| crystal | symmetry | lab value | theory | result |
|---|---|---|---|---|
| NaLiNpF6 | P-31c | - | r²SCAN shifted to the HSE06 gap | n∞ 1.48; high-frequency dielectric constant ε∞ 2.19; refractive index at a wavelength of 589 nm 1.49; optical birefringence (λ → ∞) 0.042; Δn(589 nm) 0.044; V-number 75 |
| C₄H₈Br₂N₄ | P2₁/c | - | r²SCAN+rVV10 shifted to the HSE06 gap | n∞ 1.72; high-frequency dielectric constant ε∞ 2.96; refractive index at a wavelength of 589 nm 1.75; optical birefringence (λ → ∞) 0.147; Δn(589 nm) 0.156; V-number 37 |
| Bi4Ru2O11 | P-1 | - | r²SCAN shifted to the HSE06 gap | n∞ 3.03; high-frequency dielectric constant ε∞ 9.19; refractive index at a wavelength of 589 nm 3.98; optical birefringence (λ → ∞) 0.100; Δn(589 nm) 0.817; photon energy at which the direct absorption coefficient reaches 1 μm⁻¹ 1.44 eV |
| BaLaCuCoO₅ | P4mm | - | r²SCAN+U shifted to the HSE06 gap | n∞ 2.36; high-frequency dielectric constant ε∞ 5.58; refractive index at a wavelength of 589 nm 2.61; optical birefringence (λ → ∞) 0.125; Δn(589 nm) 0.271; photon energy at which the direct absorption coefficient reaches 1 μm⁻¹ 2.75 eV |
| indium chromium selenide InCr₅Se₈ | C2/m | - | r²SCAN shifted to the HSE06 gap | n∞ 3.56; high-frequency dielectric constant ε∞ 12.7; refractive index at a wavelength of 589 nm 3.56; optical birefringence (λ → ∞) 0.221; Δn(589 nm) 0.889; photon energy at which the direct absorption coefficient reaches 1 μm⁻¹ 1.16 eV |
| Fr2ZrBr6 | Fm-3m | - | r²SCAN+rVV10 shifted to the HSE06 gap | n∞ 1.92; high-frequency dielectric constant ε∞ 3.67; refractive index at a wavelength of 589 nm 1.98; V-number 19; photon energy at which the direct absorption coefficient reaches 1 μm⁻¹ 4.05 eV; computed absorption threshold measured from the band-gap energy 0.15 eV |
| C4H8N16O2 | P-1 | - | r²SCAN+rVV10 shifted to the HSE06 gap | n∞ 1.95; high-frequency dielectric constant ε∞ 3.79; refractive index at a wavelength of 589 nm 2.25; optical birefringence (λ → ∞) 0.728; Δn(589 nm) 1.369; photon energy at which the direct absorption coefficient reaches 1 μm⁻¹ 2.52 eV |
| strontium iron rhodium oxide Sr₄FeRh₂O₉ | P321 | - | r²SCAN+U shifted to the HSE06 gap | n∞ 2.32; high-frequency dielectric constant ε∞ 5.37; refractive index at a wavelength of 589 nm 2.86; optical birefringence (λ → ∞) 0.589; Δn(589 nm) 2.003; photon energy at which the direct absorption coefficient reaches 1 μm⁻¹ 1.42 eV |
| anorpiment (diarsenic trisulfide) | - | As2S3 (P21/c): electronic permittivity 7.5; As2S3 (amorphous): refractive index 2.41 (at 5300 nm); As2S3 (orpiment, P21/c): size of the birefringence 0.6 (at 589 nm) | r²SCAN+rVV10 shifted to the HSE06 gap | n∞ 2.57; high-frequency dielectric constant ε∞ 6.60; refractive index at a wavelength of 589 nm 2.76; optical birefringence (λ → ∞) 0.188; Δn(589 nm) 0.230; V-number 10 |
| HgTcO₄F | C2/m | - | r²SCAN+rVV10 shifted to the HSE06 gap | n∞ 1.98; high-frequency dielectric constant ε∞ 3.92; refractive index at a wavelength of 589 nm 2.05; optical birefringence (λ → ∞) 0.061; Δn(589 nm) 0.070; V-number 19 |
| C8H6N2S6 | P21/c | - | r²SCAN+rVV10 shifted to the HSE06 gap | n∞ 2.57; high-frequency dielectric constant ε∞ 6.62; optical birefringence (λ → ∞) 1.422; Δn(589 nm) 0.564; photon energy at which the direct absorption coefficient reaches 1 μm⁻¹ 1.31 eV |
| molybdenum dichloride | Cmce | - | r²SCAN+U+rVV10 shifted to the HSE06 gap | n∞ 2.39; high-frequency dielectric constant ε∞ 5.73; refractive index at a wavelength of 589 nm 2.56; optical birefringence (λ → ∞) 0.058; Δn(589 nm) 0.078; V-number 11 |